First-principles data

orthorhombic BiVO4 [Ama2] | DFT-r2SCAN | volume of the conventional unit cell: 427.4 Å³ | number of formula units Z: 4
rhombohedral Bi2Se3 [R-3m] | DFT-PBE | cell volume V (hexagonal axes): 478.8 Å³ | number of formula units Z: 3
monoclinic Zr2Ti2GaAl3 [P2/m] | DFT-PBE | conventional cell volume: 142.1 Å³ | number of formula units Z: 1
orthorhombic ZrO(SeO3) [Pnma] | DFT-r2SCAN | cell volume: 361.7 Å³ | number of formula units Z: 4
Ge | DFT-PBE | unit cell volume (8 atoms): 191.2 Å³
YAl3N4 [Cm] | DFT-PBEsol | volume of the unit cell: 194.7 Å³ | number of atoms in the cell: 16 | volume per atom: 12.17 Å³
orthorhombic Sn2CO6 [C222] | DFT-PBE | conventional cell volume: 302.8 Å³ | number of formula units Z: 2 | volume per atom: 16.82 Å³
B20 PtAl [P2_13] | DFT-PBE | unit cell volume: 118.5 Å³ | number of formula units Z: 4 | volume per atom: 14.81 Å³
spinel CdIn2O4 [Fd-3m] | DFT-r2SCAN | unit-cell volume: 778.4 Å³ | number of atoms in the cell: 56
tetragonal ordered Nb0.5Ta0.5Ge [P4/mmm] | DFT-PBE | cell volume: 72.68 Å³ | number of atoms in the cell: 4
orthorhombic Ca2Cu2Ga [Immm] | DFT-PBEsol | unit cell volume (10 atoms): 199.8 Å³
cubic ScTc [Pm-3m] | DFT-r2SCAN | unit-cell volume: 33.82 Å³ | number of formula units Z: 1
monoclinic YZn2Si2 [C2/m] | DFT-PBEsol | unit cell volume (10 atoms): 169.2 Å³
SiTe2 [Ibam] | DFT (LDA) | unit cell volume: 370.8 Å³ | number of atoms in the cell: 12
Mg2Ga [P-62m] | DFT-PBE | unit-cell volume (9 atoms): 182.5 Å³
trigonal Ra3Si6O12N2 [P-3] | DFT-r2SCAN | unit-cell volume: 331.4 Å³ | number of formula units Z: 1
CsCuZrSeS2 [Cmcm] | r²SCAN+rVV10 | unit-cell volume: 596.9 Å³ | number of formula units Z: 4
t-ZrO2 | PET-MAD-S 1.6 (machine-learned potential) | volume of the unit cell: 67.83 Å³ | number of atoms in the cell: 6
tetragonal MgZnGeS4 [I-4] | DFT-PBEsol | volume of the conventional unit cell (Z = 2): 296.9 Å³ | volume per atom: 21.21 Å³
Mn3SbO4F3 [R3] | PBE+U | unit cell volume (hexagonal axes): 741.5 Å³ | number of formula units Z: 3
orthorhombic Sn2GeSi5 [Pmm2] | DFT-r2SCAN | volume of the conventional unit cell: 189.9 Å³ | number of formula units Z: 1 | volume per atom: 23.73 Å³
BaScLiTe3 [P21/m] | DFT-HSE06 | cell volume V (Z = 2): 377.8 Å³
hexagonal CaSiB [P-6m2] | DFT-r2SCAN | volume of the unit cell (Z = 1): 47.61 Å³
monoclinic WGeSi [C2/m] | DFT-PBE | volume of the unit cell (12 atoms): 174.7 Å³ | volume per atom: 14.56 Å³
monoclinic Rb3Lu2ScPo6 [C2/m] | DFT-HSE06 | unit cell volume (24 atoms): 921.1 Å³ | volume per atom: 38.38 Å³
trigonal PbGe2S3 [P-3m1] | DFT-r2SCAN | cell volume: 130.7 Å³ | number of formula units Z: 1
orthorhombic Sc(CN2)F [Pmmm] | DFT-HSE06 | unit cell volume: 71.50 Å³ | number of atoms in the cell: 5 | volume per atom: 14.30 Å³
Ni4Si3Ge [Pm] | MACE-MPA-0 (machine-learned potential) | unit cell volume (8 atoms): 99.76 Å³
orthorhombic ordered Zr2Se0.25S0.75 [Imm2] | DFT-r2SCAN | unit cell volume: 499.6 Å³ | number of atoms in the cell: 24 | volume per atom: 20.81 Å³
monoclinic RbH2PO4 [P2_1/m] | MACE-MPA-0 (machine-learned potential) | cell volume V (16 atoms): 227.4 Å³
cubic WN [F-43m] | PET-OMAD-S (machine-learned potential) | unit-cell volume: 98.83 Å³ | number of formula units Z: 4 | volume per atom: 12.35 Å³
orthorhombic Cs4Cu3Ag [Pmm2] | r²SCAN+SOC | unit cell volume: 318.0 Å³ | number of formula units Z: 1